HSE06+SOC gives conduction electrons in Ge1 Te1 [Pnma, no. 62] a Seebeck coefficient at 300 K and a carrier concentration of 1e+18 cm⁻³ of -453 μV/K, a Seebeck coefficient at 300 K and a carrier concentration of 1e+19 cm⁻³ of -257 μV/K, a Seebeck coefficient at 300 K and a carrier concentration of 1e+20 cm⁻³ of -84 μV/K and a Seebeck coefficient at 300 K and a carrier concentration of 1e+21 cm⁻³ of -30 μV/K.